* marcasite-type osmium diantimonide: DFT (r2SCAN) elastic shear modulus 98.9 GPa, elastic modulus 240 GPa, Poisson's coefficient ν 0.21, crystal density 11.1 g/cm^3, bulk modulus 137 GPa, universal anisotropy index A^U 0.52; vs experiment: density 11.291 g/cm³ (loellingite)